Task: estimate the r2SCAN meta-GGA result for K3InPu2O9 (space group P-3m1).
Answer: V/N 14.8 Å³/atom

Q: What does r2SCAN+rVV10 give for Tl3Pb2NpS6 (space group #12)?
A: The splitting between the top valence band and the next same-spin band is 0.03 eV.